Within r²SCAN, Sc2CdGa3 (P3m1) is found to have an e-ph resistivity at room temperature (I ∥ ab) of 38.03 uOhm cm, a ρc (phonon-limited, 300 K) of 154.1 uOhm cm, an electron-phonon mass enhancement parameter λ of 0.480 and an electron mean free path at room temperature of 4.465 nm.

Within r²SCAN, ZrNiSi (P4/nmm) is found to have an e-ph resistivity at room temperature (I ∥ ab) of 22.87 uOhm cm, a ρc (phonon-limited, 300 K) of 41.73 uOhm cm, an electron-phonon mass enhancement parameter λ of 0.208 and an electron mean free path at room temperature of 7.806 nm.

rhombohedral Y₃C (#167) (in the Y₃O lattice) was studied in PBEsol (remark: doubtful), where its e-ph resistivity at room temperature (I ∥ ab) equals 155.6 uOhm cm, its ρc (phonon-limited, 300 K) equals 139.1 uOhm cm, its electron-phonon mass enhancement parameter λ equals 0.965 and its electron mean free path at room temperature equals 1.254 nm.

Within PBEsol, NiAs-type TiAs (P63/mmc) (at 4 GPa) is found to have an e-ph resistivity at room temperature (I ∥ ab) of 47.65 uOhm cm, a ρc (phonon-limited, 300 K) of 24.51 uOhm cm, an electron-phonon mass enhancement parameter λ of 0.347 and an electron mean free path at room temperature of 3.677 nm.